ZrPdCu2 (Pmmn)
functional: r2SCAN
unit cell volume: 119.1 Å³
number of formula units Z: 2
volume per atom: 14.89 Å³

HfSe5 (No. 63)
functional: optB88-vdW
conventional cell volume: 638.6 Å³
number of atoms in the cell: 24
volume per atom: 26.61 Å³

Ba3Au2Zn2As4 (No. 164)
functional: SevenNet-l3i5 (machine-learned potential)
volume of the conventional unit cell: 297.4 Å³
number of formula units Z: 1

In2AlN2As (I-4m2)
functional: r2SCAN
unit-cell volume: 202.3 Å³
number of formula units Z: 2

BaZnOS (No. 63)
functional: SCAN
conventional cell volume: 310.7 Å³
number of atoms in the cell: 16

Ag2CdGeS2Te2 (No. 5)
functional: PBEsol
unit-cell volume (16 atoms): 419.5 Å³

Cd5S3SeTe (No. 44)
functional: HSE06
unit cell volume: 559.4 Å³
number of formula units Z: 2

C15 YIr2 (No. 227)
functional: r2SCAN
volume of the conventional unit cell: 428.5 Å³
number of atoms in the cell: 24

CuTa16Mo7O48 (No. 1)
functional: r2SCAN+U
unit cell volume (Z = 1): 858.2 Å³
volume per atom: 11.92 Å³

Ac3InS6 (No. 36)
functional: r2SCAN+rVV10
unit-cell volume: 1166 Å³
number of atoms in the cell: 40

Sc2OS (No. 194)
functional: r2SCAN
cell volume V (Z = 2): 113.3 Å³

PbGeC2 (P63mc)
functional: PBE+D3(BJ)
volume of the unit cell: 122.9 Å³
number of atoms in the cell: 8